## tetragonal Zn2WTi5 (I4/mmm)
PET-OMAD-S (machine-learned potential) results
remark: doubtful: the cell is unstable against strain in DFT
elastic tensor component C44: 59.95 GPa
Poisson's ratio (Hill): 0.405
v_L (polycrystal): 4.566 km/s
v_t (polycrystal): 1.825 km/s
Θ_D (elastic): 246.9 K

## hexagonal NbTi2C2Si (P-6m2)
PET-MAD-S 1.6 (machine-learned potential) results
elastic tensor component C44: 163.6 GPa
Poisson's ratio (Hill): 0.248
v_L (polycrystal): 7.964 km/s
v_t (polycrystal): 4.609 km/s
Θ_D (elastic): 658.8 K

## CdLaLuSiO6 (R3)
SevenNet-0 (machine-learned potential) results
elastic tensor component C44: 44.45 GPa
Poisson's ratio (Hill): 0.337
v_L (polycrystal): 5.440 km/s
v_t (polycrystal): 2.697 km/s
Θ_D (elastic): 390.2 K

## tetragonal Co4LaCaAs4 (P4/mmm)
SevenNet-0 (machine-learned potential) results
elastic tensor component C44: 19.77 GPa
Poisson's ratio (Hill): 0.404
v_L (polycrystal): 4.204 km/s
v_t (polycrystal): 1.684 km/s
Θ_D (elastic): 220.8 K

## tetragonal SnGaMn6 (P4/mmm)
DFT-PBEsol results
remark: not the ground state; doubtful
elastic tensor component C44: 115.4 GPa
Poisson's ratio (Hill): 0.280
v_L (polycrystal): 5.301 km/s
v_t (polycrystal): 2.931 km/s
Θ_D (elastic): 416.8 K

## rhombohedral Zn6MgO7 (R3m)
PET-OMat-S (machine-learned potential) results
elastic tensor component C44: 36.48 GPa
Poisson's ratio (Hill): 0.348
v_L (polycrystal): 6.005 km/s
v_t (polycrystal): 2.897 km/s
Θ_D (elastic): 419.2 K

## PbHg2STe2 (P3m1)
DFT-r2SCAN results
elastic tensor component C44: 12.65 GPa
Poisson's ratio (Hill): 0.327
v_L (polycrystal): 2.436 km/s
v_t (polycrystal): 1.235 km/s
Θ_D (elastic): 127.5 K

## tetragonal Pd2FeTi (I4/mmm)
EAM (force field) results
elastic tensor component C44: 68.09 GPa
Poisson's ratio (Hill): 0.375
v_L (polycrystal): 4.864 km/s
v_t (polycrystal): 2.176 km/s
Θ_D (elastic): 297.6 K

## rhombohedral AlNaS2 (R-3m)
MACE-MPA-0 (machine-learned potential) results
elastic tensor component C44: 30.57 GPa
Poisson's ratio (Hill): 0.234
v_L (polycrystal): 6.562 km/s
v_t (polycrystal): 3.866 km/s
Θ_D (elastic): 484.3 K

## hexagonal Co5Ta (P-62m)
SevenNet-l3i5 (machine-learned potential) results
elastic tensor component C44: 68.30 GPa
Poisson's ratio (Hill): 0.382
v_L (polycrystal): 4.850 km/s
v_t (polycrystal): 2.118 km/s
Θ_D (elastic): 313.1 K

## cubic Co5Ti (F-43m), lattice parameters set to HfCo5 values
DFT-PBEsol results
remark: doubtful
elastic tensor component C44: 95.47 GPa
maximum atom-resolved spin moment: 1.706 Bohr magnetons
Poisson's ratio (Hill): 0.287
v_L (polycrystal): 5.969 km/s
v_t (polycrystal): 3.262 km/s
Θ_D (elastic): 473.1 K

## TaNiGa (P-62m)
SevenNet-l3i5 (machine-learned potential) results
remark: doubtful: it relaxed to a cell whose proportions differ from the given one's by over 8%
elastic tensor component C44: 69.31 GPa
Poisson's ratio (Hill): 0.408
v_L (polycrystal): 4.452 km/s
v_t (polycrystal): 1.756 km/s
Θ_D (elastic): 243.8 K